* monoclinic La6 N1 P2 S3 in No. 12: r²SCAN+rVV10 mean Bader charge (La) 1.65 e, mean Bader charge (P) -1.81 e, mean Bader charge (N) -1.88 e, mean Bader charge (S) -1.46 e
* KAg3Cd(CN)6 in P312: r²SCAN nearest neighbours (C–N) 1.16 Å, nearest neighbours (Ag–C) 2.04 Å, nearest neighbours (Cd–N) 2.33 Å, nearest neighbours (K–N) 2.86 Å
* MoSeS in P-6m2, Se vacancy, in the growth that favours it most: r²SCAN+rVV10 with HSE06 band edges formation energy with Fermi level at valence band top (charge 0) 1.59 eV, formation energy with Fermi level at valence band top (charge -1) 2.83 eV, formation energy with Fermi level at valence band top (charge -2) 4.14 eV
* orthorhombic Pd1 Se2 Sn1 in No. 31, 119Sn Mössbauer resonance: r²SCAN isomer shift against CaSnO3 or SnO2 (Sn) 2.36 mm/s, quadrupole splitting (Sn) -0.62 mm/s, field gradient Vzz (Sn) 7.44 ×10²¹ V/m², field gradient's asymmetry (Sn) 0.18
* cubic Br2 Hg3 Te2 in No. 199: r²SCAN+rVV10 field gradient Vzz (Te) -12.9 ×10²¹ V/m², field gradient's asymmetry (Te) 0.00, field gradient Vzz (Br) -7.71 ×10²¹ V/m², field gradient's asymmetry (Br) 0.00, quadrupole coupling size (Br) 57.5 MHz, highest NQR line (Br) 28.8 MHz
* orthorhombic B6 Ca3 Co8 in No. 69: r²SCAN reflectance (450 nm) 43 %, reflectance (550 nm) 47 %, reflectance (633 nm) 51 %, reflectance (650 nm) 50 %
* tetragonal Au4 Ca1 Pt2 in No. 139: r²SCAN field gradient Vzz (Ca) 1.61 ×10²¹ V/m², field gradient's asymmetry (Ca) 0.00, quadrupole coupling size (Ca) 1.59 MHz, highest NQR line (Ca) 0.340 MHz
* orthorhombic Cs2 Mn1 Ni1 S4 in No. 70: r²SCAN+rVV10 field gradient Vzz (Cs) 4.72 ×10²¹ V/m², field gradient's asymmetry (Cs) 0.55, quadrupole coupling size (Cs) 0.392 MHz, highest NQR line (Cs) 0.081 MHz, field gradient Vzz (Ni) 1.70 ×10²¹ V/m², field gradient's asymmetry (Ni) 0.21